{"formula": "raspite (PbWO4)", "sg": "P21/c", "case": "at 300 K", "xc": "r²SCAN", "median free path (heat carriers) [nm]": 8.8, "median speed (heat carriers) [km/s]": 1.5, "median lifetime (heat carriers) [ps]": 6.7}
{"formula": "LaPd", "sg": "No. 62", "xc": "r²SCAN", "plasma frequency [eV]": 3.12, "rms Fermi velocity [×10⁵ m/s]": 3.80, "resistivity times mean free path [×10⁻¹⁶ Ω m²]": 20.3, "lowest plasma frequency [eV]": 2.71, "highest plasma frequency [eV]": 3.76, "resistivity times mean free path along best axis [×10⁻¹⁶ Ω m²]": 14.3}
{"formula": "Ag3SbSe3", "sg": "No. 14", "case": "Sb-121 Mossbauer data", "xc": "r²SCAN", "isomer shift against InSb (Sb) [mm/s]": -4.37, "quadrupole coupling (Sb) [mm/s]": 9.48, "field gradient Vzz (Sb) [×10²¹ V/m²]": -21.6, "field gradient's asymmetry (Sb)": 0.26}
{"formula": "CuIn3Se5", "sg": "No. 1", "xc": "r²SCAN+rVV10", "bulk modulus [GPa]": 38}
{"formula": "MnSi2", "sg": "No. 139", "case": "(001) surface plane, 3.7 Å film", "xc": "LDA", "density of states within about 0.2 eV of the Fermi level [states/eV per atom]": 1.153, "spin polarisation near the Fermi level [%]": -2.31, "largest spin moment on one atom [μB]": 1.988, "magnetocrystalline anisotropy (positive for an easy axis) [meV/atom]": 0.089, "magnetocrystalline anisotropy per area of the film (positive for an easy axis) [mJ/m²]": 0.455, "orbital moment of the most magnetic element [μB]": 0.013}
{"formula": "Sr2Au2HfSe5", "sg": "No. 12", "xc": "PBEsol", "lowest optical phonon at the zone centre (negative if imaginary) [cm⁻¹]": -47.11}
{"formula": "monolayer WSe2 on Cu(111)", "xc": "r²SCAN+rVV10 with HSE06 band edges", "remark": "this method failed a lab check: a barrier's change between two contacts, against spectra", "electron barrier [eV]": 0.633, "hole barrier [eV]": 1.12}
{"formula": "Pnma HfSi(001) on P42/mnm TaO2(110)", "xc": "r²SCAN+rVV10", "work of separation [J/m²]": 2.03, "shortest distance across [Å]": 2.00, "contact potential [eV]": 0.15}
{"formula": "Rh3Pd2Pt3", "sg": "No. 12", "xc": "r²SCAN", "mean field temperature [K]": 418, "Curie Weiss temperature [K]": 359}
{"formula": "IrBr3", "sg": "No. 12", "xc": "r²SCAN + spin-orbit coupling", "valence spin splitting [meV]": 0.00, "valence spin splitting coefficient α [eV Å]": 0.00, "conduction spin splitting [meV]": 0.00, "conduction spin splitting coefficient α [eV Å]": 0.00}
{"formula": "CaAl2Se2S2", "sg": "No. 66", "xc": "r²SCAN", "highest phonon frequency [cm-1]": 498, "mean phonon frequency [cm-1]": 221, "Debye temperature of the mean phonon frequency [K]": 425, "widest phonon gap [cm-1]": 42, "zero point energy [meV/atom]": 41.2, "isochoric specific heat at 298 K [J/(g K)]": 0.491}
{"formula": "ThCr2Si2", "sg": "No. 139", "xc": "PBEsol", "phonon-limited resistivity at 300 K [μΩ cm]": 97.0}
{"formula": "PdCu/diamond(111) Schottky junction", "xc": "r²SCAN with HSE06 band edges", "remark": "this method failed its lab check", "electron barrier [eV]": 4.10, "hole barrier [eV]": 1.20}
{"formula": "MnO", "sg": "No. 8", "xc": "PBEsol+SOC", "net moment [μB/atom]": 0.00}
{"formula": "MgSb2", "sg": "No. 98", "xc": "SevenNet-0 (machine-learned potential)", "elastic constant C11 [GPa]": 30.53, "elastic constant C12 [GPa]": 30.34, "elastic constant C13 [GPa]": 20.90, "elastic constant C33 [GPa]": 27.24, "elastic constant C44 [GPa]": -0.44, "highest zone-centre vibration of the computed cell [cm⁻¹]": 215.1}
{"formula": "Ni7Ga", "sg": "No. 225", "xc": "r²SCAN", "shear modulus [GPa]": 92}
{"formula": "TiV2MoO6", "sg": "No. 146", "xc": "HSE06", "remark": "doubtful", "theoretical band gap [eV]": 1.32}
{"formula": "Hf2TiPd4As4", "sg": "No. 6", "xc": "HSE06 + spin-orbit coupling", "undoped Seebeck coefficient with scattering by density of states (300 K) [μV/K]": 13, "undoped Seebeck coefficient with scattering by density of states (600 K) [μV/K]": 14, "undoped Seebeck coefficient with scattering by density of states (900 K) [μV/K]": 14}
{"formula": "GaO", "sg": "No. 139", "xc": "PBEsol", "lowest optical phonon at the zone centre (negative if imaginary) [cm⁻¹]": 177.7}
{"formula": "Ni3GeTe2", "case": "sheet, two layers, parallel, Te over Ge", "xc": "HSE06+D3(BJ)", "theoretical band gap [eV]": 0.00}
{"formula": "Ti3B2", "sg": "No. 127", "xc": "r²SCAN", "shear modulus [GPa]": 137, "Young's modulus [GPa]": 327, "Poisson ratio": 0.19, "density [g/cm³]": 4.64, "hydrostatic bulk modulus [GPa]": 177, "universal anisotropy index": 0.10}
{"formula": "amorphous Zr42Hf32Si26 oxide", "xc": "r²SCAN+rVV10", "remark": "a learned potential made the glass", "mean Born charge (Hf) [e]": 4.91, "mean Born charge (O) [e]": -2.30, "mean Born charge (Si) [e]": 3.59, "mean Born charge (Zr) [e]": 5.00}
{"formula": "rhombohedral Ba2BiTaO6", "case": "Ba-site Nb, 1 in 6", "xc": "r²SCAN", "net spin moment of the cell [μB]": 1, "largest spin moment on one atom [μB]": 0.144}
{"formula": "Mg6Pt", "sg": "No. 63", "xc": "r²SCAN", "colour CIELAB (L*)": 92, "colour CIELAB (a*)": -1, "colour CIELAB (b*)": 2, "colour CIELAB (C*)": 2}
{"formula": "YAg4In", "sg": "No. 216", "xc": "r²SCAN", "bulk modulus [GPa]": 92}
{"formula": "RuPt", "sg": "No. 123", "xc": "GAM", "density of states within about 0.2 eV of the Fermi level [states/eV per atom]": 1.602, "mean Fermi velocity [10⁵ m/s]": 4.213}
{"formula": "ZnInGaSe3S", "sg": "No. 1", "xc": "r²SCAN+rVV10", "distance to the next valence band [eV]": 0.00}
{"formula": "Sr3PdAg3", "sg": "No. 12", "xc": "r²SCAN", "mean Bader basin volume (Sr) [Å³]": 22.0, "mean Bader basin volume (Pd) [Å³]": 30.3, "mean Bader basin volume (Ag) [Å³]": 35.0}
{"formula": "3C-SiC", "sg": "F-43m", "case": "B on Si's site next to a vacancy of Si", "xc": "HSE06", "remark": "B_Si–v_Si(0) can rearrange into a lower defect; B_Si–v_Si can rearrange into a lower defect; v_Si can rearrange into a lower defect", "binding energy (positive if they attract) (Fermi level at mid-gap) [eV]": 0.20, "binding energy (positive if they attract) (between neutral defects) [eV]": 0.92}
{"formula": "C14H6BiClN2O4", "sg": "No. 2", "xc": "r²SCAN+rVV10", "elastic constant (C44) [GPa]": 11.8, "elastic constant (C55) [GPa]": 11.5, "elastic constant (C66) [GPa]": 11.1, "elastic constant (C14) [GPa]": 1.7, "elastic constant (C15) [GPa]": 2.0, "elastic constant (C16) [GPa]": 1.7}
{"formula": "MnPd3Te8", "sg": "C2/m", "xc": "r²SCAN+rVV10", "nearest neighbours (Pd–Te) [Å]": 2.70, "nearest neighbours (Mn–Te) [Å]": 2.73}
{"formula": "Hf2MnSi2", "sg": "No. 12", "xc": "r²SCAN", "elastic constant (C11) [GPa]": 242, "elastic constant (C12) [GPa]": 86.3, "elastic constant (C13) [GPa]": 82.2, "elastic constant (C22) [GPa]": 197, "elastic constant (C23) [GPa]": 103, "elastic constant (C33) [GPa]": 297}